DFT results

formula, symmetry, theory, result
monoclinic GaSeBr7, "Pc, monoclinic", r²SCAN+D3(BJ), unit cell volume (Z = 2) 607.2 Å³; volume per atom 33.73 Å³
hexagonal LiBaPO4, "P6_3, hexagonal", r²SCAN, unit cell volume (14 atoms) 197.1 Å³; volume per atom 14.08 Å³
tetragonal Pd2Au2Sn, "I4/mmm, tetragonal", PET-OMAD-S (machine-learned potential), unit cell volume 166.4 Å³; number of atoms in the cell 10
TaTiSi2, Cmmm, GGA-PBE, unit cell volume (Z = 2) 123.3 Å³
rhombohedral SrCa2Mg2Ga2, "R-3m, rhombohedral", PET-OMat-S (machine-learned potential), unit cell volume (hexagonal axes) 601.5 Å³; number of formula units Z 3
RbKAuBi, P21/m, BEEF-vdW, unit cell volume (Z = 2) 325.0 Å³
monoclinic Ag2Sn, "C2/m, monoclinic", r²SCAN, unit cell volume 238.3 Å³; number of formula units Z 4
cubic CoSiGe, "F-43m, cubic", HSEsol, unit cell volume (12 atoms) 156.2 Å³
rutile-type PdF2, -, LDA, unit cell volume (Z = 2) 76.41 Å³
trigonal RuIrAgMo, "P3m1, trigonal", GGA-PBEsol, unit cell volume 59.05 Å³; number of atoms in the cell 4
hexagonal K3SmGa3B12S12I, "P6_322, hexagonal", vdW-DF3-opt2, unit cell volume (Z = 2) 1324 Å³
InSiS3, P-31m, PET-MAD-S 1.6+D3(BJ) (machine-learned potential), unit cell volume 215.9 Å³; number of formula units Z 2; volume per atom 21.59 Å³
hexagonal Mg4IrPtIn2, "P-6m2, hexagonal", HSE, unit cell volume (Z = 1) 155.6 Å³; volume per atom 19.44 Å³
orthorhombic TiGaSi, "Cmcm, orthorhombic", r²SCAN+SOC, unit cell volume 179.4 Å³; number of atoms in the cell 12
tetragonal HfWO5, "I4mm, tetragonal", GGA-PBEsol, unit cell volume (Z = 2) 268.6 Å³
Nb2RuFe, P4/mmm, GGA-PBE, unit cell volume 61.08 Å³; number of atoms in the cell 4; volume per atom 15.27 Å³